{"compound": "orthorhombic CuMg2Pd5", "space_group": "Pbam, orthorhombic", "method": "r²SCAN", "Pd 4d orbital occupancy per atom": 9.6, "normalized first moment of the occupied Pd 4d projected density of states about EF [eV]": -2.53, "Cu 3d orbital occupancy per atom": 9.8, "normalized first moment of the occupied Cu 3d projected density of states about EF [eV]": -2.06}
{"compound": "FeAu5", "space_group": "C2/m", "method": "r²SCAN", "minimum Au–Au interatomic distance [angstrom]": 2.81, "shortest Fe–Au bond length [angstrom]": 2.82}
{"compound": "rhombohedral Cu7Sc3Zn2", "space_group": "R-3m, rhombohedral", "method": "r²SCAN", "mean Sc Bader volume [Å³]": 11.7, "mean Cu Bader volume [Å³]": 15.7, "mean Zn Bader volume [Å³]": 14.7}
{"compound": "rhombohedral Br3CaNa", "space_group": "R-3, rhombohedral", "method": "r2SCAN+rVV10", "incompressibility [GPa]": 24}
{"compound": "monoclinic MgMnO6V2", "space_group": "Cm, monoclinic", "method": "r2SCAN+U", "largest sphere-integrated spin magnetic moment [Bohr magnetons]": 3.95}
{"compound": "Sc2MnAl3", "space_group": "R-3m", "method": "r²SCAN", "magnetic moment [μB/atom]": 0.00}
{"compound": "monoclinic SSeSn", "space_group": "Pc, monoclinic", "system": "superlattice, 2/2 stacking", "method": "HSE06", "electron effective mass m* [m0]": 0.34}
{"compound": "trigonal S4SnTi", "space_group": "P3m1, trigonal", "system": "-3% equibiaxial strain in (0001), other strain components zero", "method": "r2SCAN+rVV10", "E_strained − E_unstrained [meV per atom]": 23.19, "average in-plane stress (tensile positive) [GPa]": -6.173}
{"compound": "orthorhombic O9Pb3Ti2Zr", "space_group": "Pmm2, orthorhombic", "method": "r²SCAN", "electron effective mass me* along the a direction [m0]": 0.88, "electron effective mass along [010] [m0]": 1.0}
{"compound": "hexagonal AsBaLi", "space_group": "P-6m2, hexagonal", "system": "O substituting for As (O_As)", "method": "r2SCAN+rVV10 with HSE06 band edges", "(+/0) defect level above the top of the valence band [eV]": 1.22, "(+/0) defect level below the bottom of the conduction band [eV]": 0.01}
{"compound": "orthorhombic CKN", "space_group": "Pmmn, orthorhombic", "method": "RPBE", "remark": "in the model cell's axes, which needn't be the real crystal's", "elastic modulus C11 [GPa]": 21.0, "elastic modulus C12 [GPa]": 4.5, "elastic modulus C13 [GPa]": 11.0, "elastic modulus C33 [GPa]": 29.5, "elastic modulus C44 [GPa]": 1.0, "elastic modulus C66 [GPa]": 4.9}
{"compound": "BaZnCr2O8", "space_group": "R-3", "system": "at 600 K", "method": "r²SCAN", "grain-interior phonon thermal conductivity parallel to a at 100 nm grain size [W m⁻¹ K⁻¹]": 1.2, "κL along b in a single 100 nm grain [W m⁻¹ K⁻¹]": 1.2, "lattice thermal conductivity along the c axis within a single 100 nm grain [W m⁻¹ K⁻¹]": 0.86}
{"compound": "monoclinic SbSeSn4Te2", "space_group": "P2/m, monoclinic", "method": "r2SCAN+rVV10", "calculated Eg^SOC [eV]": 0.00}
{"compound": "orthorhombic Fe2KS3", "space_group": "Cmcm, orthorhombic", "method": "r²SCAN", "B/G": 1.82, "longitudinal sound velocity [km s⁻¹]": 3.47, "transverse wave speed cT [km s⁻¹]": 1.95, "Debye sound velocity vD [km s⁻¹]": 2.17, "Debye temperature TD [K]": 227, "minimum lattice thermal conductivity [W m⁻¹ K⁻¹]": 0.51}
{"compound": "monoclinic Ag2S3Si", "space_group": "Cc, monoclinic", "system": "conduction electrons", "method": "HSE06 + SOC", "S at carrier concentration 1e+18 cm⁻³ and T = 600 K [μV/K]": -401, "S at carrier concentration 1e+19 cm⁻³ and T = 600 K [μV/K]": -211, "S at carrier concentration 1e+20 cm⁻³ and T = 600 K [μV/K]": -70}
{"compound": "(411) tetragonal Au4Pd4Sc surface", "space_group": "I4/mmm, tetragonal", "method": "r²SCAN", "surface formation energy [J m⁻²]": 1.35}
{"compound": "rhombohedral Cd2CsMg2P3", "space_group": "R-3m, rhombohedral", "method": "PBEsol", "wavenumber of the lowest-lying optical phonon at the Brillouin zone centre (negative if imaginary) [1/cm]": 49.91}
{"compound": "tetragonal BiK2PYb2", "space_group": "P4mm, tetragonal", "method": "r²SCAN", "Eg (r2SCAN, no SOC) [eV]": 0.11}
{"compound": "monoclinic Cl2Ni3O10Se4", "space_group": "C2/m, monoclinic", "method": "DSH", "remark": "not the ground state", "calculated maximum gap around the Fermi energy [eV]": 6.018, "calculated HOMO-LUMO gap [eV]": 6.018, "maximum local spin moment [Bohr magnetons]": 1.851}
{"compound": "trigonal CaIrO6Si", "space_group": "P-31c, trigonal", "method": "r²SCAN", "Ca-site Vzz [×10²¹ V/m²]": -2.27, "EFG asymmetry parameter η at the Ca site": 0.07, "magnitude of CQ(Ca) [MHz]": 2.23, "max. NQR freq. (Ca) [MHz]": 0.479, "EFG asymmetry parameter η at the Si site": 0.04}
{"compound": "trigonal AlW2", "space_group": "P-3m1, trigonal", "method": "r²SCAN", "imaginary part of the dielectric constant due to interband transitions at 0.5 eV": 28, "imaginary part of the dielectric constant due to interband transitions at 0.75 eV": 17, "imaginary part of the dielectric constant due to interband transitions at 1 eV": 14, "imaginary part of the dielectric constant due to interband transitions at 1.25 eV": 15, "imaginary part of the dielectric constant due to interband transitions at 1.5 eV": 13, "imaginary part of the dielectric constant due to interband transitions at 2 eV": 17}
{"compound": "SrSnVF6", "space_group": "P-31c", "method": "HSE06", "calculated direct gap Eg^dir [eV]": 2.40, "calculated Eg^SOC [eV]": 2.33}
{"compound": "rhombohedral Br6CdCs2Mg", "space_group": "R-3m, rhombohedral", "method": "r2SCAN+rVV10", "hole effective mass in the ab plane [m0]": 2.1, "mh* along c [m0]": 5.2}
{"compound": "monoclinic Ca2In3Pt2Sn", "space_group": "Cm, monoclinic", "method": "r²SCAN", "mean Ca Bader volume [Å³]": 14.2, "mean Pt Bader volume [Å³]": 27.7, "mean In Bader volume [Å³]": 23.9, "mean Sn Bader volume [Å³]": 25.6}
{"compound": "SrCrP2O7", "space_group": "P21/c", "method": "r2SCAN+U", "magnetic moment [μB/atom]": 0.00}
{"compound": "Zr6In2N", "space_group": "Fm-3m", "method": "r²SCAN", "abs. cross section per particle volume (small sphere in water, 400–700 nm) [μm²/μm³]": 13, "abs. cross section per particle volume (small sphere in water, 700–1350 nm) [μm²/μm³]": 6.7}
{"compound": "triclinic C8H8BrN3O2S", "space_group": "P-1, triclinic", "method": "r2SCAN+rVV10", "⟨q_Bader⟩(C) [e]": 0.36, "⟨q_Bader⟩(H) [e]": 0.36, "⟨q_Bader⟩(O) [e]": -1.23, "⟨q_Bader⟩(N) [e]": -1.02, "⟨q_Bader⟩(S) [e]": -0.16, "⟨q_Bader⟩(Br) [e]": -0.07}
{"compound": "triclinic CCe3I5", "space_group": "P-1, triclinic", "method": "r2SCAN+U", "largest sphere-integrated spin magnetic moment [Bohr magnetons]": 1.03}
{"compound": "monoclinic Ba3In2", "space_group": "C2/c, monoclinic", "method": "r²SCAN", "L* value": 73, "colour parameter a*": 0.00, "CIE b*": 6, "CIELAB chroma": 6}
{"compound": "monoclinic Ag3Cu", "space_group": "C2/m, monoclinic", "method": "r²SCAN", "absorptive part ε2 of the interband dielectric function averaged from 800 to 2500 nm": 6.0}
{"compound": "RhCu6Au2", "space_group": "Amm2", "method": "r²SCAN", "D(EF) with spin-orbit interaction [per eV per atom]": 0.35}
{"compound": "orthorhombic NbO4Sb", "space_group": "Cmc21, orthorhombic", "method": "HSE06", "calculated smallest valence-to-conduction band gap at the same k-point [eV]": 3.594, "experimental value": "NbO4Sb (Pna21): band gap = 3.12 eV (powder)"}